At the DFT-r2SCAN level, Sb4SiSe8 in F-43m shows a ρ of 4.984 g/cm^3, an average distance from each atom to its closest neighbor of 2.562 Å, a cell length a of 11.52 Å and a Sb-site bond length averaged over the 9 nearest neighbours of 3.223 Å.